rhombohedral CaGe(BO$_3$)$_2$ (R$\bar{3}$, No. 148) / r2SCAN / high-frequency dielectric constant ε$_∞$ 3.11 / ionic dielectric constant 5.64 / RI 1.76 / birefringence magnitude 0.118 / below-bandgap Fresnel reflectance 0.076 / high-frequency polarizability α$_∞$ 9.86 Å³ per formula unit
orthorhombic Mn$_2$(PO$_4$)Cl (Pna2$_1$, No. 33) / HSE06 / high-frequency dielectric constant ε$_∞$ 3.00 / RI 1.73 / birefringence magnitude 0.027 / below-bandgap Fresnel reflectance 0.072 / high-frequency polarizability α$_∞$ 10.8 Å³ per formula unit
monoclinic GaV$_3$O$_8$ (Cm, No. 8) / HSE06 / high-frequency dielectric constant ε$_∞$ 5.55 / RI 2.36 / birefringence magnitude 0.203 / below-bandgap Fresnel reflectance 0.163 / high-frequency polarizability α$_∞$ 19.6 Å³ per formula unit
monoclinic Cu$_2$Nb$_8$O$_{21}$ (C2/m, No. 12) / HSE06 / high-frequency dielectric constant ε$_∞$ 6.03 / RI 2.45 / birefringence magnitude 0.099 / below-bandgap Fresnel reflectance 0.177 / high-frequency polarizability α$_∞$ 51.0 Å³ per formula unit
trigonal Sb$_2$Te$_3$ (P$\bar{3}$m1, No. 164) / HSE06 / high-frequency dielectric constant ε$_∞$ 27.1 / RI 5.20 / birefringence magnitude 1.682 / below-bandgap Fresnel reflectance 0.459 / high-frequency polarizability α$_∞$ 35.7 Å³ per formula unit [lab value: Sb2Te3 (R-3m): electronic permittivity = 51 (in the basal plane, 300 K, infrared reflectance); Sb2Te3 (trigonal, R-3m): refractive index = 9]
monoclinic Ag$_2$Sc$_2$SnS$_6$ (C2/m, No. 12) / HSE06 / high-frequency dielectric constant ε$_∞$ 6.91 / RI 2.63 / birefringence magnitude 0.178 / below-bandgap Fresnel reflectance 0.201 / high-frequency polarizability α$_∞$ 37.3 Å³ per formula unit
TiAs2O7 (P21/c) / r2SCAN / high-frequency dielectric constant ε$_∞$ 3.71 / ionic dielectric constant 9.60 / RI 1.93 / birefringence magnitude 0.058 / below-bandgap Fresnel reflectance 0.100 / high-frequency polarizability α$_∞$ 15.5 Å³ per formula unit
orthorhombic CsTbCdTe$_3$ (Cmcm, No. 63) / r2SCAN and r2SCAN+rVV10 / high-frequency dielectric constant ε$_∞$ 6.11 / ionic dielectric constant 5.73 / RI 2.47 / birefringence magnitude 0.413 / below-bandgap Fresnel reflectance 0.180 / high-frequency polarizability α$_∞$ 33.4 Å³ per formula unit
CaLaAgF6 (P3) / HSE06 / high-frequency dielectric constant ε$_∞$ 2.55 / RI 1.60 / birefringence magnitude 0.006 / below-bandgap Fresnel reflectance 0.053 / high-frequency polarizability α$_∞$ 10.1 Å³ per formula unit
Na2SnF6 (P42/mnm) / HSE06 / high-frequency dielectric constant ε$_∞$ 1.86 / RI 1.36 / birefringence magnitude 0.010 / below-bandgap Fresnel reflectance 0.024 / high-frequency polarizability α$_∞$ 6.80 Å³ per formula unit
BaCoRhO6 (P1) / r2SCAN+U and HSE06 / high-frequency dielectric constant ε$_∞$ 8.92 / ionic dielectric constant 9.67 / RI 2.99 / birefringence magnitude 1.452 / below-bandgap Fresnel reflectance 0.248 / high-frequency polarizability α$_∞$ 22.0 Å³ per formula unit
monoclinic MnAu$_2$F$_8$ (P2$_1$/c, No. 14) / r2SCAN+U and HSE06 / high-frequency dielectric constant ε$_∞$ 2.80 / ionic dielectric constant 2.84 / RI 1.67 / birefringence magnitude 0.279 / below-bandgap Fresnel reflectance 0.064 / high-frequency polarizability α$_∞$ 14.5 Å³ per formula unit